r2SCAN+SOC run on Al2BeSiN4 in I-42m, n-type conduction finished: 300 K Seebeck coefficient when doped to 1e+18 carriers per cubic centimeter = -372 uV/K, 300 K Seebeck coefficient when doped to 1e+19 carriers per cubic centimeter = -185 uV/K, 300 K Seebeck coefficient when doped to 1e+20 carriers per cubic centimeter = -74 uV/K
r2SCAN+U run on LaCr2CmO6 in Pmc21 finished: E_above_hull = 3 meV/atom, theoretical density = 8.35 g cm⁻³, net magnetisation = 0.00 μB per formula unit, formation energy with SOC = -3.121 eV per atom
r²SCAN run on BaPd4SnP2 in P4/mmm finished: absorption cross section per particle volume (C_abs/V) for a small sphere immersed in water, 400 to 700 nm = 27 μm²/μm³, absorption cross section per particle volume (C_abs/V) for a small sphere immersed in water, 700 to 1350 nm = 6.4 μm²/μm³
r2SCAN+U run on SrCo3O13P3 in P21/m finished: E_above_hull = 49 meV/atom, theoretical density = 3.96 g cm⁻³
r2SCAN+rVV10 shifted to the HSE06 gap run on RhKTe2 in P-3m1 finished: calculated onset–gap separation (E_onset − E_gap) = 0.58 eV, direct absorption onset at α = 10 μm⁻¹ = 1.73 eV, linear absorption coefficient (direct transitions, 589 nm) = 61 per μm, η_max of an ideal 0.5 μm thick solar cell (direct transitions only) = 16.5 %
r2SCAN+rVV10 with HSE06 band edges run on hexagonal PbI2(0001) [4H polytype]/rhombohedral KErTe2(10-11) heterojunction, fit 2 (remark: 4f levels left out) finished: valence-band edge of PbI2 above that of KErTe2 = -2.04 eV, conduction-band edge of PbI2 above that of KErTe2 = -1.49 eV
HSEsol run on HgF in I4/mmm finished: calculated energy gap = 2.42 eV
r²SCAN run on Ga4Cu3PtY2 in P-4m2 finished: average Bader volume per Y atom = 15.8 Å³, average Bader volume per Pt atom = 23.7 Å³, average Bader volume per Cu atom = 16.3 Å³, average Bader volume per Ga atom = 16.8 Å³
PET-OMat-S (machine-learned potential) run on Cu3LuP2 in P-3m1 finished: softest optical mode frequency at q = 0 (negative if unstable) = 83.67 1/cm
r²SCAN run on Sn2Ca6NF in Fm-3m finished: constant-volume specific heat capacity at 298 K = 0.450 J/(g K)
HSE06 run on Al(OH)2I·2H2O in C2/c, (100) face, terminated by a half layer of H over H, from the bulk band edges finished: surface ionization potential (IP) = 6.26 eV
r2SCAN+rVV10 run on amorphous Al61La25Ti14 oxide (remark: a learned potential made the glass) finished: harmonic c_V at 100 K = 0.203 J/(g K), harmonic c_V at 150 K = 0.317 J/(g K), harmonic c_V at 200 K = 0.410 J/(g K), harmonic c_V at 250 K = 0.485 J/(g K), harmonic c_V at room temperature = 0.542 J/(g K), harmonic c_V at 400 K = 0.619 J/(g K)
HSE06 with r2SCAN's spin-orbit shift run on 1L-BiTeBr/1L-phosphorene (remark: unreliable, as it has next to no gap) finished: calculated bandgap of phosphorene = 1.55 eV
r²SCAN run on Nd3CuSiS7 in P63 finished: optical dielectric constant = 6.78, phonon contribution to the static permittivity = 7.62, optical index n = 2.60, birefringence = 0.072, sub-bandgap reflectance = 0.198, electronic polarisability = 40.9 Å³ per formula unit
r²SCAN run on CuBaP in P-6m2 finished: interband ε_2 at 0.5 eV = 0.27, interband ε_2 at 0.75 eV = 0.01, interband ε_2 at 1 eV = 0.04, interband ε_2 at 1.25 eV = 0.44, interband ε_2 at 1.5 eV = 4.5, interband ε_2 at 2 eV = 17
r2SCAN+rVV10 with HSE06 band edges run on orthorhombic perovskite NdGaO3(001)/cubic MgS(100) heterojunction (remark: 4f levels left out) finished: valence-band edge of NdGaO3 above that of MgS = -2.04 eV, conduction-band edge of NdGaO3 above that of MgS = -0.20 eV
HSE06 run on CoCuNaF5 in P-1 finished: calculated minimum vertical gap between the valence and conduction bands = 3.92 eV
PET-OMAD-S (machine-learned potential) run on Ga3InN3As in P3m1 finished: softest optical mode frequency at q = 0 (negative if unstable) = 57.29 1/cm
r²SCAN run on Hf2Pt2CuZn in Ibam finished: CIELAB lightness L* = 80, CIELAB a* = -2, yellowness (b*) = 6, C* (CIELAB color) = 6
r2SCAN+U+rVV10 shifted to the HSE06 gap run on VRb2Cl5 in Fmm2 finished: direct absorption onset at α = 1 μm⁻¹ = 3.49 eV, calculated onset–gap separation (E_onset − E_gap) = 0.47 eV, direct absorption onset at α = 10 μm⁻¹ = 4.92 eV, linear absorption coefficient (direct transitions, 589 nm) = 0.00 per μm, η_max of an ideal 0.5 μm thick solar cell (direct transitions only) = 0.7 %
r²SCAN run on Ni2Y2Ge3 in Cmcm finished: CIELAB lightness L* = 76, CIELAB a* = -1, yellowness (b*) = 4, C* (CIELAB color) = 5
r²SCAN run on WLa2BaO7 in P21/c finished: elastic stiffness constant C11 = 138 GPa, elastic stiffness constant C12 = 73.0 GPa, elastic stiffness constant C13 = 78.3 GPa, elastic stiffness constant C22 = 174 GPa, elastic stiffness constant C23 = 69.3 GPa, elastic stiffness constant C33 = 202 GPa
r²SCAN run on Ga4Al2P3As3 in Pm, neutral Al-on-Ga antisite (next to 2 As and 2 P), 24-atom cell finished: calculated largest gap near E_F = 1.563 eV, calculated E_LUMO − E_HOMO = 1.563 eV
HSE06 run on TeS in P1 finished: optical dielectric constant = 10.3, optical index n = 3.21, birefringence = 0.764, sub-bandgap reflectance = 0.275, electronic polarisability = 10.3 Å³ per formula unit